crystal  symmetry  theory  result
MgHf4Nb6Pb4C8  P2/m  r2SCAN meta-GGA  cell volume 363.6 Å³; number of atoms in the cell 23; volume per atom 15.81 Å³
K2SnIrO6  Fm-3m  r2SCAN meta-GGA  cell volume 502.8 Å³; number of atoms in the cell 40
TiW2Ga  P4/mmm  r2SCAN-L  cell volume (4 atoms) 62.60 Å³
Na4NbS2F3  P3m1  HSE06+D3  cell volume 139.0 Å³; number of atoms in the cell 10
Hf2VN2  C2/m  DFT (PBEsol)  cell volume 245.5 Å³; number of atoms in the cell 20; volume per atom 12.28 Å³
Ca4Au4AlCd  Pmmm  DFT (PBEsol)  cell volume 233.4 Å³; number of formula units Z 1; volume per atom 23.34 Å³
HfFe2Al  Fm-3m  DFT (PBEsol)  cell volume (Z = 4) 210.8 Å³; volume per atom 13.18 Å³
CdSi2  R-3m  MACE-MPA-0 (machine-learned potential)  cell volume (hexagonal axes) 367.5 Å³; number of atoms in the cell 18
Cu2NF  P-4m2  PET-MAD-S 1.6 (machine-learned potential)  cell volume (Z = 1) 45.89 Å³; volume per atom 11.47 Å³
Fe8Si  R-3  r2SCAN meta-GGA  cell volume (hexagonal axes) 312.4 Å³; number of atoms in the cell 27
Ba2ThS6  P4_2/nmc  r2SCAN meta-GGA  cell volume 492.7 Å³; number of formula units Z 2; volume per atom 27.37 Å³
BeB2C2  P-4n2  r2SCAN meta-GGA  cell volume (Z = 2) 62.60 Å³
SrCa2As2  P-3m1  PBE0  cell volume (Z = 1) 153.5 Å³
Ir2NiAg3  C2/m  r2SCAN meta-GGA  cell volume (Z = 2) 179.2 Å³; volume per atom 14.94 Å³
FeF3  Fd-3m  PBE+U  cell volume 1154 Å³; number of formula units Z 16
CaYLi2Pb2  C2/m  PET-OMat-S (machine-learned potential)  cell volume 305.1 Å³; number of atoms in the cell 12
SnS4  P1  r2SCAN+rVV10  cell volume (20 atoms) 508.2 Å³
dititanium carbide  P4_2/mnm  r2SCAN meta-GGA  cell volume 78.84 Å³; number of formula units Z 2; volume per atom 13.14 Å³
elemental silver  -  r2SCAN meta-GGA  cell volume 69.15 Å³; number of atoms in the cell 4; volume per atom 17.29 Å³
dinickel boride  Fm-3m  r2SCAN meta-GGA  cell volume (12 atoms) 111.7 Å³; volume per atom 9.310 Å³
Sr2BaAl  P4mm  r2SCAN meta-GGA  cell volume (4 atoms) 182.4 Å³
Ag2N2C2SO  Pm  r2SCAN+D3(BJ)  cell volume (Z = 1) 130.7 Å³; volume per atom 16.34 Å³
W4NiRhAl6  P-3m1  r2SCAN meta-GGA  cell volume 167.4 Å³; number of atoms in the cell 12
HfCu2As2  P-3m1  r2SCAN meta-GGA  cell volume (5 atoms) 84.65 Å³; volume per atom 16.93 Å³
BaZn  Cmcm  DFT (PBEsol)  cell volume (8 atoms) 262.8 Å³; volume per atom 32.85 Å³
AlNbO4  F-43m  DFT (PBEsol)  cell volume (Z = 4) 566.7 Å³
ZrVCoSi2  I-4m2  SevenNet-0 (machine-learned potential)  cell volume (10 atoms) 146.1 Å³
LaRuP  Pnma  BEEF-vdW  cell volume 251.3 Å³; number of formula units Z 4
Cs2RbIrO6  Fm-3m  HSE06 hybrid DFT  cell volume 787.3 Å³; number of formula units Z 4
Hf3Pt4Zn2  C2/m  r2SCAN meta-GGA  cell volume 311.4 Å³; number of formula units Z 2
YSc2N3  Cmcm  DFT (PBE)  cell volume (Z = 4) 354.4 Å³
InB3N4  P-43m  r2SCAN meta-GGA  cell volume (Z = 1) 64.56 Å³